Calculated properties

Y₂Ni₂SiC (Immm); r²SCAN; stiffness coefficient c11: 246 GPa; stiffness coefficient c12: 103 GPa; stiffness coefficient c13: 73.1 GPa; stiffness coefficient c22: 287 GPa; stiffness coefficient c23: 45.0 GPa; stiffness coefficient c33: 199 GPa
Pt₄AuNi₅ (P4/mmm), no spin; HSE06 (remark: doubtful: it includes the strain energy of another functional's geometry); ΔE relative to the ferromagnetic (FM) start: 647.3 meV per Ni atom
ZrTa₂Ru₂ (Cmcm); r²SCAN; DOS(EF): 0.59 per eV per atom
Sr4Br3Cl5 (Pm); PBEsol; aggregate shear-wave velocity VS: 1.733 km/s; Debye temperature ΘD from the average sound velocity: 183.1 K
Cr2P2O7 (C2/m); r2SCAN+U; B/G: 2.11; longitudinal sound velocity: 6.65 km/s; transverse sound velocity: 3.58 km/s; mean sound speed: 4.00 km/s; Debye temperature: 524 K; minimum lattice thermal conductivity: 1.5 W/(m K)
Ba₂MgS₂I₂ (I4/mmm); PET-OMat-S+D3(BJ) (machine-learned potential); bulk modulus B0: 35 GPa
Sc₄Cr₂Si₃C₃ (C2/c); r²SCAN; average Sc Bader charge: 1.62 e; average Cr Bader charge: 1.04 e; average Si Bader charge: -1.00 e; average C Bader charge: -1.85 e
1T-Li₂MnO₂; r2SCAN+U; stiffness coefficient c11: 205 GPa; stiffness coefficient c12: 78.0 GPa; stiffness coefficient c13: 69.0 GPa; stiffness coefficient c33: 199 GPa; stiffness coefficient c44: 73.7 GPa; stiffness coefficient c14: -24.9 GPa
BaAu₂SnS₄ (C222₁), at 300 K; r2SCAN+rVV10; median speed of the phonons responsible for heat conduction along the easiest heat-flow direction: 1.1 km/s; median τ of heat-carrying phonons along the κ_max direction: 14 ps
rhombohedral BaTiO3 (R3m), at 600 K; r²SCAN; 100 × F_cubic/F_harmonic at classical thermal displacements: 19; percentage contribution of four-phonon processes to the scattering of heat-carrying phonons: 12; percent of lattice heat conduction due to interband phonon tunneling: 16
Si2O3(OH)2 (C2); r2SCAN+rVV10; hole effective mass along [001]: 4.6 m_e; hole mass along the b-axis: 9.3 m_e
Pb₄SnTeS₄ (R3m); r2SCANh; magnetic moment per atom: 0.0 μB per atom
Fr₄CoO₄ (C2/m); r2SCAN+U+rVV10 shifted to the HSE06 gap; calculated E_onset − Eg: 0.43 eV; energy at which direct absorption first reaches 10 per micrometre: 3.04 eV; 589 nm absorption coefficient due to k-conserving transitions: 0.00 per μm; ideal PCE at 0.5 μm absorber thickness (direct transitions only): 5.9 %
ZrPtSn (F-43m); r²SCAN (remark: signs depend on the cell's orientation); e14 component of the piezoelectric stress tensor: -0.02 C/m2
Mg3AgAu5 (P63/mcm); r²SCAN; reflectance (λ = 450 nm): 72 %; reflectance (λ = 550 nm): 78 %; reflectance (λ = 633 nm): 84 %; reflectance (λ = 650 nm): 84 %
GaZnSnAlOx glass (Ga:Zn:Sn:Al = 37:29:21:13); r2SCAN+rVV10 (remark: a learned potential made the glass); clamped-ion relative permittivity: 3.73; static dielectric constant ε0: 12.4
Nb₁₅Ru (Pm-3m); r²SCAN; ⟨V_Bader⟩(Nb): 17.5 Å^3; ⟨V_Bader⟩(Ru): 20.9 Å^3
Sn₂InSbSe₅ (Cmc2₁), nanosheet, 2 layers; HSE12s; calculated band-gap energy: 1.2 eV
Mg₂RhZn₆ (P-3m1); r²SCAN; CIELAB lightness L*: 85; color coordinate a*: 4; colour coordinate b*: 1; C* value in CIELAB color space: 4
Rb3Tl3CaCl8 (R-3m); r2SCAN+rVV10; ab-plane hole mass: 1.6 m_e; hole effective mass along [001]: 6.1 m_e
ordered Ga₀.₅Al₀.₅P₀.₂₅As₀.₇₅ (Pmm2); PBEsol; volume per atom: 22 A^3/atom
NdPaO₄ (R-3m); r²SCAN; electron effective mass for density of states calculations: 6.3 m_e; 300 K effective density of conduction-band states NC: 3.9e+20 per cm³; gap to the next-higher conduction band: 0.03 eV; mh: 1.9 m_e; valence-band density-of-states effective mass: 6.2 m_e; effective DOS Nv (T = 300 K): 3.9e+20 per cm³
Mg0.1875Zn0.8125O/Mg0.125Cd0.125Zn0.75O on ZnO(10−10); HSE06 + SOC (remark: this method failed a lab check: barrier for holes); valence band offset ΔEv (positive if lower in the second layer): -0.073 eV
CoNiGeSi₃ (R3m); PBEsol; elastic stiffness constant C33: 259.4 GPa; elastic stiffness constant C44: 59.16 GPa; polycrystalline Poisson's ratio ν (Hill average): 0.318; longitudinal acoustic velocity (polycrystalline average): 6.562 km/s; aggregate shear-wave velocity VS: 3.388 km/s; Debye temperature ΘD from the average sound velocity: 477.9 K